Simulation summary

Within DFT (r2SCAN), WZn3N4 (space group No. 121) is found to have a largest phonon frequency in the Brillouin zone of 890 cm-1, a phonon band centre of 368 cm-1, a Debye temperature θD from the average phonon frequency of 705 K, a largest phonon band gap of 148 cm-1, an energy of zero-point lattice vibrations of 68.4 meV atom⁻¹ and a constant-volume specific heat (Cv, 298 K) of 0.343 J/(g K).

SrSc2Si3O10 (space group P21/m) was studied in DFT (r2SCAN), where its largest phonon frequency in the Brillouin zone equals 1100 cm-1, its highest Γ-point LO phonon wavenumber equals 1100 cm-1, its phonon band centre equals 466 cm-1, its Debye temperature θD from the average phonon frequency equals 894 K, its largest phonon band gap equals 112 cm-1 and its energy of zero-point lattice vibrations equals 86.7 meV atom⁻¹.

Within DFT (r2SCAN), Ti2NdLiO6 (space group No. 26) is found to have a largest phonon frequency in the Brillouin zone of 874 cm-1, a highest Γ-point LO phonon wavenumber of 872 cm-1, a phonon band centre of 365 cm-1, a Debye temperature θD from the average phonon frequency of 699 K, a largest phonon band gap of 0 cm-1 and an energy of zero-point lattice vibrations of 67.8 meV atom⁻¹.

VTiO4 (space group No. 8) was studied in r²SCAN+U, where its largest phonon frequency in the Brillouin zone equals 893 cm-1, its highest Γ-point LO phonon wavenumber equals 863 cm-1, its phonon band centre equals 400 cm-1, its Debye temperature θD from the average phonon frequency equals 768 K, its largest phonon band gap equals 0 cm-1 and its energy of zero-point lattice vibrations equals 74.4 meV atom⁻¹.

Within DFT (r2SCAN), Er2S3 (space group No. 62) is found to have a largest phonon frequency in the Brillouin zone of 350 cm-1, a phonon band centre of 190 cm-1, a Debye temperature θD from the average phonon frequency of 365 K, a largest phonon band gap of 14 cm-1, an energy of zero-point lattice vibrations of 35.4 meV atom⁻¹ and a constant-volume specific heat (Cv, 298 K) of 0.267 J/(g K).

Within DFT (r2SCAN), Tb5O10Se2Cl3 (space group No. 12) is found to have a largest phonon frequency in the Brillouin zone of 945 cm-1, a highest Γ-point LO phonon wavenumber of 945 cm-1, a phonon band centre of 298 cm-1, a Debye temperature θD from the average phonon frequency of 571 K, a largest phonon band gap of 159 cm-1 and an energy of zero-point lattice vibrations of 55.3 meV atom⁻¹.